bond-order (force field) predicts that trigonal ZnCd2Te3 (P3m1) has a cell volume (Z = 1) of 190.6 Å³.
r2SCAN predicts that trigonal BeCaAsH (P3m1) has a cell volume of 58.49 Å³ and a number of atoms in the cell of 4.
SCAN+rVV10 predicts that rhombohedral InLaS2 (R-3m) has a cell volume (hexagonal axes) of 342.5 Å³ and a number of formula units Z of 3.
r2SCAN gives orthorhombic CoMnB (Pnma) a cell volume (12 atoms) of 114.2 Å³.
MACE-MPA-0 (machine-learned potential) gives tetragonal ZnIr2Mn (P4/mmm) (remark: not the ground state) a cell volume (4 atoms) of 55.60 Å³ and a volume per atom of 13.90 Å³.
r2SCAN+D4 predicts that CdIn2S4 (Fd-3m) has a cell volume of 1287 Å³, a number of formula units Z of 8 and a volume per atom of 22.99 Å³.
LDA gives MoSi2 (P4/mmm) a cell volume (Z = 1) of 46.40 Å³ and a volume per atom of 15.47 Å³.
r2SCAN+rVV10 predicts that tetragonal In2GeIBrCl2 (I4mm) has a cell volume (14 atoms) of 444.4 Å³.
r2SCAN gives monoclinic SnGaCa2N3 (P21/c) a cell volume (28 atoms) of 414.4 Å³.
r2SCAN gives rhombohedral Ga4HgAs4Te (R3m) a cell volume (hexagonal axes) of 746.5 Å³ and a number of atoms in the cell of 30.
r2SCAN-L predicts that Cu3Au-type PbPd3 has a cell volume (4 atoms) of 69.32 Å³.
r2SCAN predicts that hexagonal Al2PtHf6 (P-62m) has a cell volume of 181.3 Å³, a number of formula units Z of 1 and a volume per atom of 20.15 Å³.
LDA gives hexagonal Mg2Ca (P63/mmc) a cell volume (12 atoms) of 316.3 Å³ and a volume per atom of 26.36 Å³.
r2SCAN gives tetragonal HgBaAsF (P4/nmm) a cell volume of 187.3 Å³ and a number of atoms in the cell of 8.
r2SCAN predicts that orthorhombic Zn3Fe (Pmmn) has a cell volume of 106.5 Å³, a number of atoms in the cell of 8 and a volume per atom of 13.31 Å³.
MS2 predicts that delta-titanium hydride has a cell volume of 85.50 Å³ and a number of formula units Z of 4.
PET-OMat-S (machine-learned potential) predicts that monoclinic SnIn2Au6 (C2/m) has a cell volume (Z = 2) of 365.4 Å³.
PBEsol gives TiInB (P-6m2) a cell volume of 87.30 Å³, a number of formula units Z of 2 and a volume per atom of 14.55 Å³.
PBE gives Nb2HTe4 (R3m) a cell volume (hexagonal axes, Z = 3) of 521.6 Å³.
r2SCAN gives orthorhombic VTa2HfO8 (C222) a cell volume of 313.5 Å³ and a number of formula units Z of 2.
PBEsol predicts that orthorhombic Al2CaSr (Amm2) has a cell volume of 228.7 Å³ and a number of formula units Z of 2.
PBEsol predicts that YNiPb3 (Cmmm) has a cell volume (Z = 4) of 503.9 Å³.
HSE06 gives monoclinic RuTlO4 (P21/c) a cell volume of 288.0 Å³ and a number of formula units Z of 4.
r2SCAN gives hexagonal Ir6LiP4 (P-6m2) a cell volume (11 atoms) of 154.2 Å³.